First-principles data

Compound; Symmetry; Functional; Absolute reflectance anisotropy between polarizations at 633 nm [points]; ⟨ε_2^inter⟩ (λ = 800–2500 nm); Average C_abs/V of a small sphere in water (λ = 700–1350 nm) [μm² per μm³]; Average C_abs/V of a small sphere in water (λ = 400–700 nm) [μm² per μm³]
CaNd3Te4; Pm-3m; DFT (r2SCAN); 0; 2.9; 30.4; 11.4
Sr3Al2Ge2; Immm; DFT (r2SCAN); 10; 7.3; 3.8; 12.0